r²SCAN predicts that YNi12 (I4/mmm) has an Y 4d partial density of states at the Fermi level per eV per Y atom of 0.25 and a Ni 3d partial density of states at the Fermi level per eV per Ni atom of 1.47.
HSE12 gives a (101) slab of NiAuIn4 (P4/mmm) (14.6 Å thick layer) a density of states within about 0.2 eV of the Fermi energy of 0.348 states/eV per atom.
r²SCAN predicts that Hf3Si (I4/mmm) has an avg. Bader vol. (Hf) of 18.1 Å³ and an avg. Bader vol. (Si) of 24.1 Å³.
r²SCAN gives URh6Si4 (P-6m2) an absorptive part of the interband relative permittivity at 3 eV of 15 and an absorptive part of the interband relative permittivity at 5 eV of 8.8.
r2SCAN with HSE06 band edges predicts that H in an interstitial position (H(i)) in ZnO2 (Pa-3) has an emission FWHM at room temperature for electron capture in charge state 0 of 0.58 eV.
r²SCAN predicts that La3Ir2Pd2Sn4 (Immm) has an average interband contribution to Im(ε) in the 800–2500 nm range of 29.
r²SCAN gives Pt3Ge (Imma) an absorptive part of the interband relative permittivity at 3 eV of 17 and an absorptive part of the interband relative permittivity at 5 eV of 8.6.
r2SCAN+rVV10 predicts that Fm-3m Rh(100) on I41/amd BaCu2O2(001) (remark: this method failed a lab check: work of separation) has a W_sep of 1.79 J/m2.
r²SCAN predicts that SmPdP (P6_3/mmc) has an EFG tensor eigenvalue Vzz for P of -2.72 ×10²¹ V/m² and an EFG asymmetry parameter η at the P site of 0.00.
SOGGA gives IrAu3 (I4/mmm) (using the IrPt3 cell parameters) a density of states within about 0.2 eV of the Fermi energy of 0.965 states/eV per atom, an average band velocity magnitude at EF of 3.274 10⁵ m/s, a Drude plasma energy ħω_p averaged over directions of 5.479 eV, an ωp (basal plane) of 5.761 eV, an unscreened plasma frequency along c of 4.866 eV and a (ρλ)_avg over directions of 8.257 10⁻¹⁶ Ω m².
r2SCAN and r2SCAN+rVV10 predicts that C6H5O3PSn (Cc) has a max. polar LO freq. of 3185 cm^-1.
r2SCAN+rVV10 predicts that C10H10N2O8S2Zn (P-1) has a V/N of 10.0 Å³/atom.
r²SCAN predicts that Nb3Ge2 (P4/mbm) has a 400–700 nm absorption cross section per volume of a sphere in water in the small-particle limit of 14 μm²/μm³ and a 700–1350 nm absorption cross section per volume of a sphere in water in the small-particle limit of 4.7 μm²/μm³.
r2SCAN shifted to the HSE06 gap gives AgHg2PO4 (Pbam) a calculated absorption threshold measured from the band-gap energy of 0.83 eV, a direct-transition absorption onset at α = 10 × 10⁴ cm⁻¹ of 3.85 eV, a direct-transition absorption coefficient α(589 nm) of 0.00 per μm and a photovoltaic efficiency limit of a 0.5 μm film from direct optical transitions of 3.4 %.
HSE06 predicts that SrMgS2O8 (R-3) (under biaxial strain of +3% in the (0001) plane, other dimensions fixed) has a lowest q = 0 optical phonon frequency ν_opt (minus sign if imaginary) of 39.58 cm^-1.
r²SCAN predicts that Ru2FeSi (Fm-3m) has a net magnetization of 1.02 μB per atom.
r2SCAN+rVV10 predicts that BiTi2O6 (C2/c) has a formation energy per atom of -2.62 eV per atom.
HSE06 predicts that Y replacing Mg (Y(Mg)) (4-fold site) in Mg2SiO4 (Cmc2_1) (1 of 12 replaced) (remark: doubtful: it includes the strain energy of another functional's geometry) has a substitution energy of 2.12 eV.
r2SCAN with HSE06 band edges predicts that N on O's site in Y4Si2O7S3 (I41/amd) (site 8e at 0 0.25 0.15) (remark: further charges may be stable) has a number of unpaired electrons (q = +1) of 0.00, a number of unpaired electrons (q = 0) of 1 and a number of unpaired electrons (q = -1) of 0.00.
r2SCAN with HSE06 band edges predicts that H in an interstitial position (H(i)) in alpha-PbO2-type GeO2 (in the growth environment that most promotes this defect) has an E_f(q = +1, EF = E_VBM) of -2.09 eV and an E_f(q = 0, EF = E_VBM) of 1.87 eV.
r2SCAN with HSE06 band edges predicts that a bismuth antisite on the aluminum site in mullite-type Bi2Al4O9 (4e Wyckoff site, (x, y, z) = (0, 0, 0.26)) (remark: further charges may be stable) has an acceptor ionization energy (0/-1) of 3.35 eV and an acceptor level (0/-1) below Ec of 0.74 eV.
r²SCAN gives La3AlO6 (Cmc21) a frequency of the strongest IR mode of 200 cm^-1, an integrated molar absorption coefficient of the strongest IR band of 687 km/mol, an IR intensity summed over all modes of 8387 km/mol and a max. polar LO freq. of 758 cm^-1.
HSE06 predicts that an O monovacancy (V(O)) in CaZnSi2O6 clinopyroxene (crystallographic site 8f, atomic coordinates (0.14, 0.25, 0.68)) (remark: further charges may be stable) has a transition level (+2/0) above Ev of 3.59 eV and a transition level (+2/0) below Ec of 2.59 eV.
r²SCAN predicts that the (110) surface of TaNb5 (Cmmm) (ending in half a plane of Nb over Nb, Nb and Ta) has a vacuum work function of 3.91 eV.